First-principles data

r2SCAN+U+rVV10 predicts that NaTl2MnCl5 [#36] has a unit cell volume of 950.4 Å³ and a number of formula units Z of 4.
r2SCAN+D3(BJ) predicts that SrZnIn2Sn [#107] has a unit cell volume of 260.1 Å³, a number of atoms in the cell of 10 and a volume per atom of 26.01 Å³.
PET-OMAD-S (machine-learned potential) gives V3B4 [#71] a unit cell volume of 116.7 Å³ and a number of atoms in the cell of 14.
r2SCAN+rVV10 gives Ga3PSb2 [Imm2] a unit cell volume (12 atoms) of 305.0 Å³ and a volume per atom of 25.42 Å³.